{"compound": "Na2PdO3", "space_group": "C2/m", "method": "r2SCAN", "heat of formation [eV atom⁻¹]": -1.25}